Calculated properties

DFT (r2SCAN) run on MoNb8Ti2 (C2/m) finished: energy above hull = 21 meV/atom, cohesive energy = 6.05 eV/atom, states at Fermi level = 1.23 per eV per atom, unenhanced Sommerfeld coefficient = 31.8 mJ/(mol K²), density = 8.03 g/cm³
DFT (r2SCAN) run on La3CuSi2 (Pnma) finished: energy above hull = 6 meV/atom, cohesive energy = 4.81 eV/atom, states at Fermi level = 0.48 per eV per atom, unenhanced Sommerfeld coefficient = 6.78 mJ/(mol K²), density = 5.63 g/cm³
DFT (r2SCAN) run on Zn3Ba2Ge (Fmmm) finished: energy above hull = 58 meV/atom, cohesive energy = 2.44 eV/atom, states at Fermi level = 0.37 per eV per atom, unenhanced Sommerfeld coefficient = 5.28 mJ/(mol K²), density = 5.36 g/cm³
DFT (r2SCAN) run on ZrMoN2 (Pnma) finished: energy above hull = 0.0 meV/atom, cohesive energy = 6.51 eV/atom, states at Fermi level = 0.29 per eV per atom, unenhanced Sommerfeld coefficient = 2.76 mJ/(mol K²), density = 8.11 g/cm³
DFT (r2SCAN) run on AuRhTi (Cmcm) finished: energy above hull = 42 meV/atom, cohesive energy = 5.12 eV/atom, states at Fermi level = 0.58 per eV per atom, unenhanced Sommerfeld coefficient = 4.14 mJ/(mol K²), density = 12.24 g/cm³, formation energy with spin-orbit coupling = -0.625 eV/atom
DFT (r2SCAN) run on AlAg2Y3 (P4/mmm) finished: energy above hull = 2 meV/atom, cohesive energy = 3.99 eV/atom, states at Fermi level = 0.51 per eV per atom, unenhanced Sommerfeld coefficient = 7.14 mJ/(mol K²), density = 5.94 g/cm³
DFT (r2SCAN) run on AlZnPt2Sr2 (Ibam) finished: energy above hull = 14 meV/atom, cohesive energy = 4.18 eV/atom, states at Fermi level = 0.44 per eV per atom, unenhanced Sommerfeld coefficient = 6.24 mJ/(mol K²), density = 7.86 g/cm³, formation energy with spin-orbit coupling = -0.827 eV/atom
DFT (r2SCAN) run on In6Co4Sr (Fmm2) finished: energy above hull = 103 meV/atom, cohesive energy = 3.28 eV/atom, states at Fermi level = 0.15 per eV per atom, unenhanced Sommerfeld coefficient = 3.7 mJ/(mol K²), density = 7.43 g/cm³
DFT (r2SCAN) run on Ca2CrPt4Ge3 (P-4m2) finished: energy above hull = 29 meV/atom, cohesive energy = 4.98 eV/atom, states at Fermi level = 0.48 per eV per atom, unenhanced Sommerfeld coefficient = 11.4 mJ/(mol K²), density = 10.12 g/cm³, formation energy with spin-orbit coupling = -0.764 eV/atom
DFT (r2SCAN) run on MgLa3C4 (C2/m) finished: energy above hull = 116 meV/atom, cohesive energy = 5.67 eV/atom, states at Fermi level = 0.50 per eV per atom, unenhanced Sommerfeld coefficient = 9.36 mJ/(mol K²), density = 5.68 g/cm³
DFT (r2SCAN) run on Ca3Al2Ge3 (Pnma) finished: energy above hull = 0.0 meV/atom, cohesive energy = 3.76 eV/atom, states at Fermi level = 0.03 per eV per atom, unenhanced Sommerfeld coefficient = 0.64 mJ/(mol K²), density = 3.57 g/cm³
DFT (r2SCAN) run on PdNiAs (P4/nmm) finished: energy above hull = 26 meV/atom, cohesive energy = 4.18 eV/atom, states at Fermi level = 0.77 per eV per atom, unenhanced Sommerfeld coefficient = 5.43 mJ/(mol K²), density = 9.44 g/cm³ [expt.: PdNiAs (majakite): density = 10.5 g/cm³ (calculated from cell, X-ray)]
r2SCAN+rVV10 run on iridium disulfide (IrS2) (P-1) finished: energy above hull = 111 meV/atom, cohesive energy = 5.00 eV/atom, states at Fermi level = 0.02 per eV per atom, unenhanced Sommerfeld coefficient = 0.15 mJ/(mol K²), density = 8.00 g/cm³, formation energy with spin-orbit coupling = -0.422 eV/atom [expt.: IrS2 (Pnma): cohesive energy = 4.77 eV per atom, density = 8.43 g/cm³ (298 K), formation enthalpy = -33 kcal/mol (298 K)]
DFT (r2SCAN) run on RhIrPt2 (P4mm) finished: energy above hull = 15 meV/atom, cohesive energy = 5.99 eV/atom, states at Fermi level = 1.17 per eV per atom, unenhanced Sommerfeld coefficient = 11.08 mJ/(mol K²), density = 19.44 g/cm³, formation energy with spin-orbit coupling = -0.012 eV/atom
DFT (r2SCAN) run on AmBS3 (Pna21) finished: energy above hull = 33 meV/atom, cohesive energy = 4.70 eV/atom, states at Fermi level = 0.16 per eV per atom, unenhanced Sommerfeld coefficient = 1.90 mJ/(mol K²), density = 5.78 g/cm³, formation energy with spin-orbit coupling = -1.245 eV/atom
DFT (r2SCAN) run on RhPdSr2N2 (Pmmm) finished: energy above hull = 30 meV/atom, cohesive energy = 4.41 eV/atom, states at Fermi level = 0.36 per eV per atom, unenhanced Sommerfeld coefficient = 5.16 mJ/(mol K²), density = 6.15 g/cm³
DFT (r2SCAN) run on Al20Ti2Ca (Fd-3m) finished: energy above hull = 0.0 meV/atom, cohesive energy = 3.83 eV/atom, states at Fermi level = 0.30 per eV per atom, unenhanced Sommerfeld coefficient = 16.6 mJ/(mol K²), density = 2.88 g/cm³
DFT (r2SCAN) run on HfSb (Cmcm) finished: energy above hull = 0.0 meV/atom, cohesive energy = 5.08 eV/atom, states at Fermi level = 0.57 per eV per atom, unenhanced Sommerfeld coefficient = 2.70 mJ/(mol K²), density = 10.87 g/cm³, formation energy with spin-orbit coupling = -0.627 eV/atom
DFT (r2SCAN) run on AlZn3Ag4La2 (P-4m2) finished: energy above hull = 61 meV/atom, cohesive energy = 3.01 eV/atom, states at Fermi level = 0.71 per eV per atom, unenhanced Sommerfeld coefficient = 16.8 mJ/(mol K²), density = 7.34 g/cm³
DFT (r2SCAN) run on ordered IrSn0.5Ge0.5 (Pmmn) finished: energy above hull = 8 meV/atom, cohesive energy = 5.66 eV/atom, states at Fermi level = 0.29 per eV per atom, unenhanced Sommerfeld coefficient = 1.34 mJ/(mol K²), density = 13.64 g/cm³, formation energy with spin-orbit coupling = -0.281 eV/atom
DFT (r2SCAN) run on GaMn4Mo (F-43m) finished: energy above hull = 254 meV/atom, cohesive energy = 3.43 eV/atom, states at Fermi level = 0.93 per eV per atom, unenhanced Sommerfeld coefficient = 13.14 mJ/(mol K²), density = 8.28 g/cm³
DFT (r2SCAN) run on Mg2Co5P3 (Cmc21) finished: energy above hull = 119 meV/atom, cohesive energy = 4.12 eV/atom, states at Fermi level = 0.29 per eV per atom, unenhanced Sommerfeld coefficient = 6.9 mJ/(mol K²), density = 6.08 g/cm³
DFT (r2SCAN) run on Pd5MnMg4 (P4/mmm) finished: energy above hull = 11 meV/atom, cohesive energy = 3.73 eV/atom, states at Fermi level = 0.23 per eV per atom, unenhanced Sommerfeld coefficient = 5.5 mJ/(mol K²), density = 7.32 g/cm³
r2SCAN+rVV10 run on MnVTe4 (P2/m) finished: energy above hull = 40 meV/atom, cohesive energy = 3.51 eV/atom, states at Fermi level = 0.37 per eV per atom, unenhanced Sommerfeld coefficient = 5.28 mJ/(mol K²), density = 6.50 g/cm³, formation energy with spin-orbit coupling = -0.440 eV/atom
DFT (r2SCAN) run on Nb4CuS8 (P6_3/mmc) finished: energy above hull = 12 meV/atom, cohesive energy = 5.26 eV/atom, states at Fermi level = 0.54 per eV per atom, unenhanced Sommerfeld coefficient = 16.6 mJ/(mol K²), density = 4.84 g/cm³
DFT (r2SCAN) run on Ti4C3 (R-3m) finished: energy above hull = 57 meV/atom, cohesive energy = 6.83 eV/atom, states at Fermi level = 0.38 per eV per atom, unenhanced Sommerfeld coefficient = 6.23 mJ/(mol K²), density = 4.68 g/cm³
DFT (r2SCAN) run on In9Cu2Ba3 (Immm) finished: energy above hull = 107 meV/atom, cohesive energy = 2.91 eV/atom, states at Fermi level = 0.39 per eV per atom, unenhanced Sommerfeld coefficient = 12.9 mJ/(mol K²), density = 6.79 g/cm³
DFT (r2SCAN) run on NiTa8 (I4/mmm) finished: energy above hull = 69 meV/atom, cohesive energy = 7.61 eV/atom, states at Fermi level = 0.79 per eV per atom, unenhanced Sommerfeld coefficient = 16.74 mJ/(mol K²), density = 16.14 g/cm³, formation energy with spin-orbit coupling = -0.023 eV/atom
DFT (r2SCAN) run on AgAu2Zn4 (R-3m) finished: energy above hull = 0.0 meV/atom, cohesive energy = 2.40 eV/atom, states at Fermi level = 0.27 per eV per atom, unenhanced Sommerfeld coefficient = 4.48 mJ/(mol K²), density = 10.93 g/cm³, formation energy with spin-orbit coupling = -0.188 eV/atom
DFT (r2SCAN) run on Bi2Ti2Na2O (I4/mmm) finished: energy above hull = 0.0 meV/atom, cohesive energy = 3.81 eV/atom, states at Fermi level = 0.25 per eV per atom, unenhanced Sommerfeld coefficient = 4.13 mJ/(mol K²), density = 6.40 g/cm³, formation energy with spin-orbit coupling = -1.098 eV/atom
DFT (r2SCAN) run on Ca2Pd4SbAs3 (P-4m2) finished: energy above hull = 66 meV/atom, cohesive energy = 3.93 eV/atom, states at Fermi level = 0.41 per eV per atom, unenhanced Sommerfeld coefficient = 9.7 mJ/(mol K²), density = 7.11 g/cm³, formation energy with spin-orbit coupling = -0.751 eV/atom
DFT (r2SCAN) run on RuTcTiSb (F-43m) finished: energy above hull = 0.0 meV/atom, cohesive energy = 5.49 eV/atom, states at Fermi level = 0.011 per eV per atom, unenhanced Sommerfeld coefficient = 0.12 mJ/(mol K²), density = 9.95 g/cm³, formation energy with spin-orbit coupling = -0.538 eV/atom